First-principles data

r2SCAN + SOC predicts that electrons in As2Te2Se (space group R-3m) (remark: The undoped crystal's own electrons and holes change the coefficient by 10 μV/K or more up to 10¹⁸ per cm³ at 600 K and up to 10¹⁹ at 900 K, and the second set's often at heavier doping and lower temperature too. Those values hang on the gap, and on giving electrons and holes the same relaxation time. r2SCAN usually makes a gap too narrow. HSE06 gives these bands a gap of 0.61 eV) has a Seebeck coefficient at 600 K (doping 1e+18 per cm³) of -347 μV/K, a Seebeck coefficient at 600 K (doping 1e+19 per cm³) of -286 μV/K, a Seebeck coefficient at 600 K (doping 1e+20 per cm³) of -167 μV/K and a Seebeck coefficient at 600 K (doping 1e+21 per cm³) of -102 μV/K.
r2SCAN+U + SOC gives holes in Nb3 O6 Ti1 (space group R-3) (remark: The undoped crystal's own electrons and holes change the coefficient by 10 μV/K or more up to 10¹⁸ per cm³ at 600 K and up to 10²⁰ at 900 K, and the second set's often at heavier doping and lower temperature too. Those values hang on the gap, and on giving electrons and holes the same relaxation time. HSE06 gives these bands a gap of 1.36 eV) a Seebeck coefficient at 600 K (doping 1e+18 per cm³) of 509 μV/K, a Seebeck coefficient at 600 K (doping 1e+19 per cm³) of 531 μV/K, a Seebeck coefficient at 600 K (doping 1e+20 per cm³) of 337 μV/K and a Seebeck coefficient at 600 K (doping 1e+21 per cm³) of 140 μV/K.
r2SCAN + SOC gives conduction-band electrons in barite-type BaSeO<sub>4</sub> a Seebeck coefficient at 600 K (doping 1e+18 per cm³) of -510 μV/K, a Seebeck coefficient at 600 K (doping 1e+19 per cm³) of -314 μV/K, a Seebeck coefficient at 600 K (doping 1e+20 per cm³) of -138 μV/K and a Seebeck coefficient at 600 K (doping 1e+21 per cm³) of -37 μV/K.
HSE06 + SOC predicts that holes in ferruccite (NaBF4) (space group Cmcm) (remark: The holes are so heavy that they may hop rather than move in bands, which the calculation assumes) has a Seebeck coefficient at 600 K (doping 1e+18 per cm³) of 893 μV/K, a Seebeck coefficient at 600 K (doping 1e+19 per cm³) of 695 μV/K, a Seebeck coefficient at 600 K (doping 1e+20 per cm³) of 496 μV/K and a Seebeck coefficient at 600 K (doping 1e+21 per cm³) of 299 μV/K.
r2SCAN + SOC gives holes in NZP-type CdZr<sub>4</sub>(PO<sub>4</sub>)<sub>6</sub> a Seebeck coefficient at 600 K (doping 1e+18 per cm³) of 708 μV/K, a Seebeck coefficient at 600 K (doping 1e+19 per cm³) of 510 μV/K, a Seebeck coefficient at 600 K (doping 1e+20 per cm³) of 312 μV/K and a Seebeck coefficient at 600 K (doping 1e+21 per cm³) of 122 μV/K.
r2SCAN + SOC gives holes in F6 Ga1 La1 (space group Fm-3m) (remark: The holes are so heavy that they may hop rather than move in bands, which the calculation assumes) a Seebeck coefficient at 600 K (doping 1e+18 per cm³) of 905 μV/K, a Seebeck coefficient at 600 K (doping 1e+19 per cm³) of 706 μV/K, a Seebeck coefficient at 600 K (doping 1e+20 per cm³) of 508 μV/K and a Seebeck coefficient at 600 K (doping 1e+21 per cm³) of 310 μV/K.
r2SCAN + SOC predicts that holes in K2 Mg5 Sn3 (space group I4/mmm) (remark: The undoped crystal's own electrons and holes change the coefficient by 10 μV/K or more up to 10²¹ per cm³ at 300 K, up to 10²¹ at 600 K and up to 10²¹ at 900 K, and the second set's often at heavier doping and lower temperature too. Those values, of which some even have their sign reversed, hang on the overlap, and on giving electrons and holes the same relaxation time. r2SCAN can close a real gap. HSE06 gives these bands no gap) has a Seebeck coefficient at 600 K (doping 1e+18 per cm³) of -29 μV/K, a Seebeck coefficient at 600 K (doping 1e+19 per cm³) of -28 μV/K, a Seebeck coefficient at 600 K (doping 1e+20 per cm³) of -20 μV/K and a Seebeck coefficient at 600 K (doping 1e+21 per cm³) of 34 μV/K.
r2SCAN + SOC predicts that holes in fresnoite (Ba<sub>2</sub>TiSi<sub>2</sub>O<sub>8</sub>) has a Seebeck coefficient at 600 K (doping 1e+18 per cm³) of 804 μV/K, a Seebeck coefficient at 600 K (doping 1e+19 per cm³) of 605 μV/K, a Seebeck coefficient at 600 K (doping 1e+20 per cm³) of 407 μV/K and a Seebeck coefficient at 600 K (doping 1e+21 per cm³) of 207 μV/K.
r2SCAN + SOC gives conduction-band electrons in Bi1 S3 Sc1 (space group P2<sub>1</sub>/m) (remark: The undoped crystal's own electrons and holes change the coefficient by 10 μV/K or more up to 10¹⁸ per cm³ at 900 K, and the second set's often at heavier doping and lower temperature too. Those values hang on the gap, and on giving electrons and holes the same relaxation time. r2SCAN usually makes a gap too narrow. HSE06 gives these bands a gap of 1.39 eV) a Seebeck coefficient at 600 K (doping 1e+18 per cm³) of -614 μV/K, a Seebeck coefficient at 600 K (doping 1e+19 per cm³) of -416 μV/K, a Seebeck coefficient at 600 K (doping 1e+20 per cm³) of -220 μV/K and a Seebeck coefficient at 600 K (doping 1e+21 per cm³) of -41 μV/K.
HSE06 + SOC gives holes in O3 Sc1 Y1 (space group Ibca) a Seebeck coefficient at 600 K (doping 1e+18 per cm³) of 779 μV/K, a Seebeck coefficient at 600 K (doping 1e+19 per cm³) of 581 μV/K, a Seebeck coefficient at 600 K (doping 1e+20 per cm³) of 382 μV/K and a Seebeck coefficient at 600 K (doping 1e+21 per cm³) of 188 μV/K.
r2SCAN + SOC gives conduction-band electrons in T-YTaO<sub>4</sub> a Seebeck coefficient at 600 K (doping 1e+18 per cm³) of -784 μV/K, a Seebeck coefficient at 600 K (doping 1e+19 per cm³) of -585 μV/K, a Seebeck coefficient at 600 K (doping 1e+20 per cm³) of -387 μV/K and a Seebeck coefficient at 600 K (doping 1e+21 per cm³) of -188 μV/K.
r2SCAN + SOC gives conduction-band electrons in Cd4 Se3 Te1 (space group P-43m) a Seebeck coefficient at 600 K (doping 1e+18 per cm³) of -288 μV/K and a Seebeck coefficient at 600 K (doping 1e+19 per cm³) of -123 μV/K.
r2SCAN + SOC gives holes in O8 Pt1 S2 (space group C2/m) (remark: The holes are so heavy that they may hop rather than move in bands, which the calculation assumes) a Seebeck coefficient at 600 K (doping 1e+18 per cm³) of 803 μV/K, a Seebeck coefficient at 600 K (doping 1e+19 per cm³) of 605 μV/K, a Seebeck coefficient at 600 K (doping 1e+20 per cm³) of 406 μV/K and a Seebeck coefficient at 600 K (doping 1e+21 per cm³) of 203 μV/K.
HSE06 + SOC gives holes in AgIn5Se4S4 (space group P-42m) a Seebeck coefficient at 600 K (doping 1e+18 per cm³) of 719 μV/K, a Seebeck coefficient at 600 K (doping 1e+19 per cm³) of 520 μV/K, a Seebeck coefficient at 600 K (doping 1e+20 per cm³) of 322 μV/K and a Seebeck coefficient at 600 K (doping 1e+21 per cm³) of 127 μV/K.
HSE06 + SOC gives conduction-band electrons in O8 V2 W1 (space group Cm) a Seebeck coefficient at 600 K (doping 1e+18 per cm³) of -702 μV/K, a Seebeck coefficient at 600 K (doping 1e+19 per cm³) of -504 μV/K, a Seebeck coefficient at 600 K (doping 1e+20 per cm³) of -307 μV/K and a Seebeck coefficient at 600 K (doping 1e+21 per cm³) of -117 μV/K.
r2SCAN + SOC predicts that holes in Sb2Te2Se (space group R3m) (remark: The undoped crystal's own electrons and holes change the coefficient by 10 μV/K or more up to 10¹⁸ per cm³ at 300 K, up to 10¹⁹ at 600 K and up to 10²⁰ at 900 K, and the second set's often at heavier doping and lower temperature too. Those values hang on the gap, and on giving electrons and holes the same relaxation time. r2SCAN usually makes a gap too narrow. HSE06 gives these bands a gap of 0.28 eV) has a Seebeck coefficient at 600 K (doping 1e+18 per cm³) of 72 μV/K, a Seebeck coefficient at 600 K (doping 1e+19 per cm³) of 286 μV/K, a Seebeck coefficient at 600 K (doping 1e+20 per cm³) of 206 μV/K and a Seebeck coefficient at 600 K (doping 1e+21 per cm³) of 71 μV/K.
HSE06 + SOC predicts that holes in Ca2V2O7 (space group C2/m) has a Seebeck coefficient at 600 K (doping 1e+18 per cm³) of 818 μV/K, a Seebeck coefficient at 600 K (doping 1e+19 per cm³) of 619 μV/K, a Seebeck coefficient at 600 K (doping 1e+20 per cm³) of 421 μV/K and a Seebeck coefficient at 600 K (doping 1e+21 per cm³) of 227 μV/K.
HSE06 + SOC gives conduction-band electrons in B6 H6 K2 (space group Fm-3m) a Seebeck coefficient at 600 K (doping 1e+18 per cm³) of -729 μV/K, a Seebeck coefficient at 600 K (doping 1e+19 per cm³) of -531 μV/K, a Seebeck coefficient at 600 K (doping 1e+20 per cm³) of -337 μV/K and a Seebeck coefficient at 600 K (doping 1e+21 per cm³) of -175 μV/K.
r2SCAN + SOC gives conduction-band electrons in Al2 S2 Te1 (space group I4<sub>1</sub>md) a Seebeck coefficient at 600 K (doping 1e+18 per cm³) of -634 μV/K, a Seebeck coefficient at 600 K (doping 1e+19 per cm³) of -439 μV/K, a Seebeck coefficient at 600 K (doping 1e+20 per cm³) of -262 μV/K and a Seebeck coefficient at 600 K (doping 1e+21 per cm³) of -112 μV/K.
r2SCAN + SOC gives holes in In2 Li2 S6 Si1 (space group Cc) a Seebeck coefficient at 600 K (doping 1e+18 per cm³) of 701 μV/K, a Seebeck coefficient at 600 K (doping 1e+19 per cm³) of 503 μV/K, a Seebeck coefficient at 600 K (doping 1e+20 per cm³) of 308 μV/K and a Seebeck coefficient at 600 K (doping 1e+21 per cm³) of 129 μV/K.
r2SCAN + SOC predicts that conduction-band electrons in Nb1 O2 (space group P2/c) (remark: The undoped crystal's own electrons and holes change the coefficient by 10 μV/K or more up to 10²¹ per cm³ at 300 K, up to 10²¹ at 600 K and up to 10²¹ at 900 K, and the second set's often at heavier doping and lower temperature too. Those values, of which some even have their sign reversed, hang on the overlap, and on giving electrons and holes the same relaxation time. r2SCAN can close a real gap) has a Seebeck coefficient at 600 K (doping 1e+18 per cm³) of 1 μV/K, a Seebeck coefficient at 600 K (doping 1e+19 per cm³) of 1 μV/K, a Seebeck coefficient at 600 K (doping 1e+20 per cm³) of -1 μV/K and a Seebeck coefficient at 600 K (doping 1e+21 per cm³) of -20 μV/K.
HSE06 + SOC predicts that holes in NaInSi<sub>2</sub>O<sub>6</sub> clinopyroxene has a Seebeck coefficient at 600 K (doping 1e+18 per cm³) of 758 μV/K, a Seebeck coefficient at 600 K (doping 1e+19 per cm³) of 559 μV/K, a Seebeck coefficient at 600 K (doping 1e+20 per cm³) of 362 μV/K and a Seebeck coefficient at 600 K (doping 1e+21 per cm³) of 168 μV/K.
r2SCAN + SOC gives conduction-band electrons in O1 Si1 Sr3 (space group Imma) (remark: The undoped crystal's own electrons and holes change the coefficient by 10 μV/K or more up to 10¹⁸ per cm³ at 600 K and up to 10¹⁹ at 900 K, and the second set's often at heavier doping and lower temperature too. Those values hang on the gap, and on giving electrons and holes the same relaxation time. r2SCAN usually makes a gap too narrow. HSE06 gives these bands a gap of 0.58 eV) a Seebeck coefficient at 600 K (doping 1e+18 per cm³) of -307 μV/K, a Seebeck coefficient at 600 K (doping 1e+19 per cm³) of -274 μV/K and a Seebeck coefficient at 600 K (doping 1e+20 per cm³) of -119 μV/K.
r2SCAN + SOC gives holes in Se1 Si1 Zr1 (space group P4/nmm) (remark: The undoped crystal's own electrons and holes change the coefficient by 10 μV/K or more up to 10²⁰ per cm³ at 300 K, up to 10²⁰ at 600 K and up to 10²¹ at 900 K, and the second set's often at heavier doping and lower temperature too. Those values hang on the overlap, and on giving electrons and holes the same relaxation time. r2SCAN can close a real gap. HSE06 gives these bands no gap) a Seebeck coefficient at 600 K (doping 1e+18 per cm³) of 12 μV/K, a Seebeck coefficient at 600 K (doping 1e+19 per cm³) of 14 μV/K, a Seebeck coefficient at 600 K (doping 1e+20 per cm³) of 32 μV/K and a Seebeck coefficient at 600 K (doping 1e+21 per cm³) of 59 μV/K.